Simulation summary

## melilite-type Ba<sub>2</sub>MgGe<sub>2</sub>O<sub>7</sub>, Sb<sub>Ge</sub>
r2SCAN with HSE06 band edges results
emission width at 300 K (hole capture at charge 0): 0.78 eV

## triclinic AgGaCl<sub>3</sub>Br [P1, No. 1], +2% strain applied along the [100] axis
PET-OMAD-S (machine-learned potential) results
lowest optical phonon at the zone centre (negative if imaginary): 27.71 cm⁻¹

## hexagonal Mg<sub>2</sub>Mo<sub>3</sub>O<sub>8</sub> [P6<sub>3</sub>mc, No. 186], Ga<sub>Mo</sub>, substitution level 1/6
r²SCAN results
remark: doubtful: a label or description may not fit the structure that was computed
calculated gap between filled and empty levels: 0.000 eV

## tetragonal MgCoSn [P4/nmm, No. 129]
r²SCAN results
mean Bader charge (Mg): 1.56 e
mean Bader charge (Co): -0.72 e
mean Bader charge (Sn): -0.85 e

## hexagonal Y<sub>3</sub>IrIn<sub>3</sub>Si<sub>2</sub> [P-62m, No. 189]
r²SCAN results
interband ε2 (0.5 eV): 15
interband ε2 (0.75 eV): 4.9
interband ε2 (1 eV): 7.9
interband ε2 (1.25 eV): 16
interband ε2 (1.5 eV): 17
interband ε2 (2 eV): 21

## monoclinic Ba<sub>3</sub>F<sub>8</sub> [Cm, No. 8]
r²SCAN results
electron mass (at 4° from a): 17 m_e
electron mass (along b): 40 m_e

## P6<sub>3</sub>/mmc NiAs(10-11)/R-3m SrNiF<sub>6</sub>(11-20) interface
r2SCAN+rVV10 results
shortest distance across: 1.88 Å
interface dipole: -2.74 eV

## orthorhombic InSbSe<sub>3</sub> [Pnma, No. 62]
r2SCAN+rVV10 shifted to the HSE06 gap results
refractive index at long wavelengths: 3.30
electronic permittivity: 10.9
refractive index at 589 nm: 4.14
birefringence at long wavelengths: 0.193
birefringence at 589 nm: 0.513
onset of direct absorption at 1 per μm: 1.79 eV